First-principles data

CuFeO(AsO4) [Pnma]; r2SCAN (remark: not an altermagnet); spin polarisation of a current along its best direction 0.00 %; largest altermagnetic splitting 0.00 eV; mean altermagnetic splitting 0.000 eV